DFT results

r2SCAN+rVV10 predicts that PtLa6S5 (space group #12) has a reflectance (450 nm) of 15 %, a reflectance (550 nm) of 20 %, a reflectance (633 nm) of 52 % and a reflectance (650 nm) of 55 %.

HSEsol gives cubic perovskite MnRbF3 a calculated least direct gap of 5.40 eV.